First-principles data

DFT-r2SCAN run on HfRhSi [#62], dilute Zr solute finished: zirconium heat of solution = -1.78 eV, enthalpy of dissolution per Zr atom at saturation = 0.01 eV, relaxation volume of the Zr solute = 1.0 Å³